PBE+D3(BJ) predicts that an isolated sheet of monoclinic MoReS4 (C2/m) (3 layers thick) has a cleavage energy Ecl of 0.61 J/m^2.